Calculated properties

cubic MgDy$_4$Mn (F-43m)
functional: PBE
unit cell volume: 2581 Å³
number of formula units Z: 16
volume per atom: 26.89 Å³

rhombohedral HfZrAsP (R3m)
functional: PET-OMat-S (machine-learned potential)
unit cell volume (hexagonal axes): 230.2 Å³
number of formula units Z: 3

monoclinic BaMgZnI$_6$ (Pc)
functional: r2SCAN+rVV10
unit cell volume: 697.0 Å³
number of atoms in the cell: 18
volume per atom: 38.72 Å³

monoclinic ScFeMo$_4$ (C2/m)
functional: PBEsol
unit cell volume: 182.8 Å³
number of atoms in the cell: 12

orthorhombic FeCo$_2$Ge$_2$ (Pmma)
functional: PBEsol
unit cell volume: 123.3 Å³
number of formula units Z: 2
volume per atom: 12.33 Å³

K4HgAs2 (R-3m)
functional: HSE06
unit cell volume (hexagonal axes, Z = 3): 813.8 Å³
volume per atom: 38.75 Å³

K2AgGaAs2 (Ibam)
functional: r2SCAN+rVV10
unit cell volume (Z = 4): 598.1 Å³

GdGaO3 (Pnma)
functional: r2SCAN
unit cell volume (20 atoms): 225.2 Å³
volume per atom: 11.26 Å³

B2 nickel monosilicide
functional: SevenNet-l3i5 (machine-learned potential)
unit cell volume: 22.59 Å³
number of atoms in the cell: 2

tetragonal BeZnS$_2$ (P-4m2)
functional: LDA
unit cell volume (4 atoms): 64.31 Å³
volume per atom: 16.08 Å³

cubic titanium disulfide (Fd-3m)
functional: PET-OMat-S (machine-learned potential)
unit cell volume (48 atoms): 948.3 Å³

tetragonal Be$_3$Ni (I4/mmm)
functional: PBEsol
unit cell volume (Z = 2): 67.03 Å³

MgInGaTe2S2 (P1)
functional: PET-MAD-S 1.6 (machine-learned potential)
unit cell volume (Z = 1): 200.8 Å³

cubic SrCaFeGeO$_6$ (F-43m)
functional: BEEF-vdW
unit cell volume (40 atoms): 458.5 Å³
volume per atom: 11.46 Å³

tetragonal Ca$_3$BiClBr$_2$ (P4/mmm)
functional: PBEsol
unit cell volume (7 atoms): 220.3 Å³
volume per atom: 31.47 Å³

HgZnCdSe3 (Cc)
functional: HSE06
unit cell volume: 648.5 Å³
number of atoms in the cell: 24